formula	symmetry	functional	lattice constant a [Å]	lattice constant c [Å]	density [g/cm³]	mean distance to the nearest neighbour [Å]
tetragonal Ba2MgS2I2	No. 139	r2SCAN meta-GGA	5.007	17.91	4.562	2.913